DFT results

| crystal | space group | method | result |
|---|---|---|---|
| CaGa2Te4 | Cccm | r2SCAN+rVV10 | unit-cell volume (Z = 4) 870.5 Å³ |
| Ir2Mg3 | P-3m1 | r²SCAN | volume of the unit cell (Z = 1) 89.90 Å³; volume per atom 17.98 Å³ |